With r2SCAN meta-GGA, we obtain for Ba3Ga9Pd2 (Immm, No. 71) an electric field gradient Vzz at Pd of 4.96 ×10²¹ V/m², a ηQ(Pd) of 0.17, an unsigned quadrupole coupling constant (QCC) of Pd of 79.2 MHz and a highest Pd NQR frequency of 23.6 MHz.